Computed values

monoclinic Ag3SbSe2S2 [C2, monoclinic] was studied in an estimate of the branch point (r2SCAN+rVV10) (remark: by a rule for s and p bands), where its branch-point energy EBP above the valence-band edge equals 0.65 eV.

tetragonal BaS3 [P-42_1m, tetragonal] was studied in an estimate of the branch point (r2SCAN), where its branch-point energy EBP above the valence-band edge equals 0.62 eV.